Simulation summary

With PET-OMAD-S (machine-learned potential), we obtain for InGaPAs (No. 25) a G<sub>VRH</sub> of 32.09 GPa, an aggregate Young's modulus Y (VRH) of 82.51 GPa, a ν (Hill average) of 0.285, an empirically predicted hardness H<sub>V</sub> of 4.846 GPa, a longitudinal sound speed in the polycrystalline material of 4.613 km s⁻¹ and a S-wave velocity of the polycrystalline material of 2.527 km s⁻¹. With PBEsol, we obtain for In<sub>4</sub>NAs<sub>2</sub>Bi (No. 82) a G<sub>VRH</sub> of 21.36 GPa, an aggregate Young's modulus Y (VRH) of 57.27 GPa, a C<sub>11</sub> of 81.26 GPa, a C<sub>12</sub> of 50.02 GPa, a C<sub>13</sub> of 50.01 GPa and a C<sub>33</sub> of 77.34 GPa. With SevenNet-l3i5 (machine-learned potential), we obtain for Hf<sub>2</sub>Co<sub>3</sub>Fe (No. 166) a G<sub>VRH</sub> of 49.86 GPa, an aggregate Young's modulus Y (VRH) of 136.6 GPa, a C<sub>11</sub> of 237.2 GPa, a C<sub>12</sub> of 132.9 GPa, a C<sub>13</sub> of 135.1 GPa and a C<sub>33</sub> of 308.4 GPa. With LDA, we obtain for AuS (P21/c) (remark: doubtful: it relaxed to a cell whose proportions differ from the given one's by over 8%) a G<sub>VRH</sub> of 20.34 GPa, an aggregate Young's modulus Y (VRH) of 55.98 GPa, a ν (Hill average) of 0.376, a longitudinal sound speed in the polycrystalline material of 3.158 km s⁻¹, a S-wave velocity of the polycrystalline material of 1.406 km s⁻¹ and a Debye temperature Θ<sub>D</sub> from the average sound velocity of 178.7 K. With r²SCAN, we obtain for Ti<sub>3</sub>Te<sub>2</sub>Se (No. 155) a G<sub>VRH</sub> of 68.23 GPa, an aggregate Young's modulus Y (VRH) of 167.4 GPa, a C<sub>11</sub> of 155.3 GPa, a C<sub>12</sub> of 55.65 GPa, a C<sub>13</sub> of 71.43 GPa and a C<sub>33</sub> of 231.9 GPa. With HISS, we obtain for InCrGaF<sub>6</sub> (No. 5) a G<sub>VRH</sub> of 11.75 GPa, an aggregate Young's modulus Y (VRH) of 31.18 GPa, a largest on-site spin moment of 3.382 μB, a ν (Hill average) of 0.327, a longitudinal sound speed in the polycrystalline material of 3.471 km s⁻¹ and a S-wave velocity of the polycrystalline material of 1.761 km s⁻¹. With PET-OMat-S (machine-learned potential), we obtain for CsNbCl<sub>3</sub> (No. 194) a G<sub>VRH</sub> of 12.84 GPa, an aggregate Young's modulus Y (VRH) of 30.20 GPa, a C<sub>11</sub> of 29.55 GPa, a C<sub>12</sub> of 12.78 GPa, a C<sub>13</sub> of -0.43 GPa and a C<sub>33</sub> of 58.43 GPa. Calculations on MgPtPdGa (Pmmm) with MACE-MPA-0 (machine-learned potential) yield a G<sub>VRH</sub> of 48.38 GPa, an aggregate Young's modulus Y (VRH) of 129.3 GPa, a ν (Hill average) of 0.337, a longitudinal sound speed in the polycrystalline material of 4.272 km s⁻¹, a S-wave velocity of the polycrystalline material of 2.119 km s⁻¹ and a Debye temperature Θ<sub>D</sub> from the average sound velocity of 285.6 K. With SevenNet-0 (machine-learned potential), we obtain for Hf<sub>2</sub>Zr<sub>8</sub>CuAu (No. 139) a G<sub>VRH</sub> of 12.28 GPa, an aggregate Young's modulus Y (VRH) of 35.41 GPa, a maximum zone-centre vibrational frequency of the computational cell of 167.9 1/cm, an alloy formation enthalpy from the P4/mmm parent compounds HfZr<sub>4</sub>Cu and HfZr<sub>4</sub>Au of 1.587 meV per atom, a ν (Hill average) of 0.442 and a longitudinal sound speed in the polycrystalline material of 3.695 km s⁻¹. Calculations on Ti<sub>2</sub>TaAl (No. 225) with MACE-MPA-0 (machine-learned potential) yield a G<sub>VRH</sub> of 69.38 GPa, an aggregate Young's modulus Y (VRH) of 181.5 GPa, a C<sub>11</sub> of 209.2 GPa, a C<sub>12</sub> of 132.0 GPa, a C<sub>44</sub> of 102.6 GPa and a ν (Hill average) of 0.308. With PET-OMat-S (machine-learned potential), we obtain for Sc<sub>2</sub>IrNiPt<sub>2</sub> (No. 12) a G<sub>VRH</sub> of 74.63 GPa, an aggregate Young's modulus Y (VRH) of 196.1 GPa, a maximum zone-centre vibrational frequency of the computational cell of 306.6 1/cm, a ν (Hill average) of 0.314, a longitudinal sound speed in the polycrystalline material of 4.722 km s⁻¹ and a S-wave velocity of the polycrystalline material of 2.461 km s⁻¹. With vdW-DF3-opt2, we obtain for TiPtPb (No. 216) a G<sub>VRH</sub> of 43.52 GPa, an aggregate Young's modulus Y (VRH) of 117.5 GPa, a C<sub>11</sub> of 180.0 GPa, a C<sub>12</sub> of 106.2 GPa and a C<sub>44</sub> of 48.59 GPa.